Simulation summary

Within r2SCAN+rVV10, monoclinic AlCuSrTe3 (P2_1/m) is found to have a mean Bader charge (Sr) of 1.46 e, a mean Bader charge (Cu) of 0.11 e, a mean Bader charge (Al) of 1.93 e and a mean Bader charge (Te) of -1.17 e.
monoclinic BiTlNa2Se4 (P2/m) was studied in r2SCAN+rVV10, where its mean Bader charge (Na) equals 0.85 e, its mean Bader charge (Tl) equals 0.87 e, its mean Bader charge (Bi) equals 1.20 e and its mean Bader charge (Se) equals -0.94 e.
Within DFT-r2SCAN, monoclinic Re2Gd2Si2B (C2/m) is found to have a mean Bader charge (Gd) of 1.58 e, a mean Bader charge (Re) of -0.52 e, a mean Bader charge (Si) of -0.60 e and a mean Bader charge (B) of -0.91 e.
La2CuZn4Ge3 (P-4m2) was studied in DFT-r2SCAN, where its mean Bader charge (La) equals 1.49 e, its mean Bader charge (Cu) equals -0.43 e, its mean Bader charge (Zn) equals 0.00 e and its mean Bader charge (Ge) equals -0.86 e.
Within DFT-r2SCAN, La3Zn2Ge4 (C2/m) is found to have a mean Bader charge (La) of 1.43 e, a mean Bader charge (Zn) of -0.29 e and a mean Bader charge (Ge) of -0.93 e.
C12H12N4O7 (P21) was studied in r2SCAN+rVV10, where its mean Bader charge (C) equals 0.34 e, its mean Bader charge (H) equals 0.22 e, its mean Bader charge (O) equals -0.82 e and its mean Bader charge (N) equals -0.26 e.
BaAg2Al4 (Cmmm) was studied in DFT-r2SCAN, where its mean Bader charge (Ba) equals 1.23 e, its mean Bader charge (Ag) equals -1.29 e and its mean Bader charge (Al) equals 0.34 e.
orthorhombic Al3Ga8In3 (Immm) was studied in DFT-r2SCAN, where its mean Bader charge (In) equals 0.24 e, its mean Bader charge (Ga) equals -0.30 e and its mean Bader charge (Al) equals 0.56 e.
monoclinic SnPtO4 (C2/m) was studied in r2SCAN+rVV10, where its mean Bader charge (Pt) equals 1.61 e, its mean Bader charge (Sn) equals 2.48 e and its mean Bader charge (O) equals -1.02 e.
tetragonal Ru4TiSr10O20 (I4/mmm) was studied in DFT-r2SCAN, where its mean Bader charge (Sr) equals 1.60 e, its mean Bader charge (Ti) equals 2.32 e, its mean Bader charge (Ru) equals 1.83 e and its mean Bader charge (O) equals -1.28 e.
Within DFT-r2SCAN, Ba2In2Al (C2/m) is found to have a mean Bader charge (Ba) of 1.15 e, a mean Bader charge (In) of -1.08 e and a mean Bader charge (Al) of -0.15 e.
Within DFT-r2SCAN, tetragonal Au4Cu (I4/mmm) is found to have a mean Bader charge (Cu) of 0.39 e and a mean Bader charge (Au) of -0.10 e.